Calculated properties

compound; space group; system; method; remark; result
SrCaZnSbAs; Cmc2₁, no. 36; -; r2SCAN+rVV10; -; "average self-force constant of Sr 58 N/m; average self-force constant of Ca 87 N/m; average self-force constant of Zn 74 N/m; average self-force constant of Sb 101 N/m; average self-force constant of As 98 N/m"
Pb₂HgZn₂Se₅; R3m, no. 160; -; r2SCAN; -; V/N 29.6 Å³ per atom
C₆H₈Br₄Hg₂N₂; P-1, no. 2; -; optB88-vdW; -; m_e* 1.62 m_0
Ca3NiMnO6; R-3c; -3.6% biaxial strain in the (11-20) plane; LAK; not the ground state; net magnetic moment μ 0.45 μB/atom
SrMg6Ga2; P4/mmm; -; r2SCAN; -; "unsigned quadrupole coupling constant (QCC) of Ga 8.38 MHz; highest nuclear quadrupole resonance frequency of gallium 4.19 MHz"
NaScGe₂O₆; C2/c, no. 15; T/K = 300; r2SCAN; -; "phonon thermal conductivity 2.9 W/m·K; κ_L (isotopically pure) 2.9 W/m·K; κ_lat (grain size 100 nm) 2.5 W/m·K; lattice thermal diffusivity 1.2 mm²/s; isochoric heat capacity Cv 2.48 MJ/(m³ K); heat-capacity-weighted anharmonic phonon linewidth as a percentage of frequency 3.6"
SrO₄I₂; Ccce, no. 68; -; PET-OMAD-S+D3(BJ) (machine-learned potential); without LO-TO splitting; maximum zone-center phonon frequency (no LO-TO splitting) 705 cm^-1
BaEuCu₂Te₂F₂; P4mm, no. 99; -; r2SCAN; -; "NN Eu–F separation 2.53 Å; NN Ba–F separation 2.65 Å; NN Cu–Te separation 2.66 Å"